Holes in GeSi3 (P-4m2) was studied in r²SCAN + SOC (remark: The undoped crystal's own electrons and holes change the coefficient by 10 μV/K or more up to 10¹⁸ per cm³ at 600 K and up to 10¹⁹ at 900 K, and the second set's often at heavier doping and lower temperature too. Those values hang on the gap, and on giving electrons and holes the same relaxation time. r2SCAN usually makes a gap too narrow. HSE06 gives these bands a gap of 0.89 eV), where its Seebeck coefficient at 900 K and a carrier concentration of 1e+18 cm⁻³ equals 168 μV/K, its Seebeck coefficient at 900 K and a carrier concentration of 1e+19 cm⁻³ equals 398 μV/K, its Seebeck coefficient at 900 K and a carrier concentration of 1e+20 cm⁻³ equals 251 μV/K and its Seebeck coefficient at 900 K and a carrier concentration of 1e+21 cm⁻³ equals 92 μV/K.

Within HSE, perovskite GdVO₃ is found to have a computed lowest direct bandgap of 2.35 eV.

Within r²SCAN, Sc4HfAl2 (R-3m) is found to have a mean atoms-in-molecules (AIM) charge on Sc of 1.07 e, a mean atoms-in-molecules (AIM) charge on Hf of 0.05 e and a mean atoms-in-molecules (AIM) charge on Al of -2.17 e.

Within PET-OMat-S (machine-learned potential), Zn₄TeSSe₂ (#6) is found to have an E_form of -0.64 eV per atom.

Within HSE, TlZnAsO₄ (#4) is found to have an ε∞ of 3.35, an optical index n of 1.83, a n_max − n_min of 0.006, a normal-incidence reflectance below the band gap of 0.086 and an electronic polarizability αe of 11.8 Å³ per formula unit.

Within r²SCAN, orthorhombic Ni₄B₃ (at 300 K) (remark: metallic, and in good metals electrons carry most of the heat; the lattice part leaves out scattering by electrons, so may be too high) is found to have a lattice thermal conductivity κL of an individual 100 nm crystallite along the a axis of 4.9 W/(m·K), a phonon thermal conductivity in the b direction inside one 100 nm grain of 6.3 W/(m·K) and a lattice thermal conductivity along the c axis within a single 100 nm grain of 5.6 W/(m·K).

Within r²SCAN, amorphous silicon barium oxynitride (Ba/(Si+Ba) = 0.27, N/(N+O) = 0.11) (remark: a learned potential made the glass) is found to have an εs of 8.530.

S replacing N in P₄ON₆ (#58) (site 8h at 0.18 0.88 0.3, in equilibrium with the phases into which the crystal would decompose) was studied in r²SCAN with HSE06 band edges (remark: further charges may be stable), where its formation energy with the Fermi level at midgap equals 2.05 eV.